Simulation summary

When Ir$_7$Co$_4$Fe (space group P2/m) is calculated with PET-OMat-S (machine-learned potential), the conventional cell volume is 157.2 Å³ and the number of formula units Z is 1.
We ran HSE06 hybrid DFT on TiMg$_2$SiN$_4$ (space group Pmn2$_1$) and found that its conventional cell volume (16 atoms) is 182.4 Å³.
We ran r2SCAN meta-GGA on SnCu$_2$SeTe$_2$ (space group Cmc2$_1$) and found that its conventional cell volume is 645.5 Å³ and its number of atoms in the cell is 24.
When ZnIr2S4 (space group Fd-3m) is calculated with r2SCAN meta-GGA, the conventional cell volume (Z = 8) is 999.0 Å³ and the volume per atom is 17.84 Å³.
When KO$_3$Cl phase II (space group R3m) is calculated with r2SCAN+D3(BJ), the conventional cell volume (hexagonal axes, Z = 3) is 234.5 Å³.
When Cr$_2$Ta$_2$C$_3$ (space group C2/m) is calculated with DFT (PBEsol), the conventional cell volume is 149.1 Å³, the number of formula units Z is 2 and the volume per atom is 10.65 Å³.
When Li₂YLuPt₂Ge₂ (space group No. 115) is calculated with PET-OMAD-S (machine-learned potential), the conventional cell volume is 133.0 Å³, the number of formula units Z is 1 and the volume per atom is 16.62 Å³.
We ran DFT (PBEsol) on CsO (space group Immm) and found that its conventional cell volume (8 atoms) is 203.1 Å³ and its volume per atom is 25.39 Å³.
When CdBiO$_2$Br (space group I4mm) is calculated with r2SCAN+D4, the conventional cell volume (Z = 2) is 188.9 Å³.
When Ca3Cu3Zn (space group Cmcm) is calculated with r2SCAN meta-GGA, the conventional cell volume is 602.3 Å³ and the number of formula units Z is 4.
When Na3LaCl6 (space group R-3) is calculated with r2SCAN meta-GGA, the conventional cell volume (hexagonal axes) is 849.2 Å³, the number of formula units Z is 3 and the volume per atom is 28.31 Å³.
When Bi2Ru2O7 (space group Fd-3m) is calculated with r2SCAN meta-GGA, the conventional cell volume is 1104 Å³, the number of atoms in the cell is 88 and the volume per atom is 12.54 Å³.
We ran SevenNet-l3i5+D3(BJ) (machine-learned potential) on BaSr$_4$S$_5$ (space group I4/mmm) and found that its conventional cell volume is 562.3 Å³ and its number of formula units Z is 2.
We ran r2SCAN+U on ZrNi$_2$O$_4$ (space group P4$_1$) and found that its conventional cell volume is 324.2 Å³ and its number of formula units Z is 4.
When SnGeSi10 (space group Cm) is calculated with PET-OMat-S (machine-learned potential), the conventional cell volume is 522.2 Å³ and the number of atoms in the cell is 24.
We ran DFT (PBE) on K$_4$SbNbO$_6$ (space group P3) and found that its conventional cell volume (12 atoms) is 216.7 Å³.